First-principles data

Crystal	Space group	System	Method	Result
RbSmSe2	R-3m, No. 166	carriers: both	full matrix elements in PBEsol, on HSE06's bands	mobility of electrons from a full-matrix-element calculation 37 cm2/V·s; μ_h from full matrix elements 19 cm2/V·s
CuBS2	I-42d, No. 122	carriers: electrons	full matrix elements in PBEsol, on HSE06's bands	mobility of electrons from a full-matrix-element calculation 810 cm2/V·s
cubic CdO2	Pa-3, No. 205	carriers: electrons	full matrix elements in PBEsol, on HSE06's bands	mobility of electrons from a full-matrix-element calculation 3 cm2/V·s